Computed values

Formula & Symmetry & Case & Theory & Harmonic heat capacity C$_{V}$ at 298 K (r2SCAN) [J/(mol K)] \\
\hline
Ag1 B1 Hg2 Se4 & #82 & - & r²SCAN+rVV10, harmonic, at constant volume & 184.0 \\
ordered CaTe$_{0.75}$S$_{0.25}$ & #123 & element: S & r²SCAN+rVV10, harmonic, at constant volume & 47.8 \\
Pd3Te2 & Cmcm & - & r²SCAN, harmonic, at constant volume & 122.0 \\
Be1 Co6 Si12 & #12 & element: Be & r²SCAN, harmonic, at constant volume & 395 \\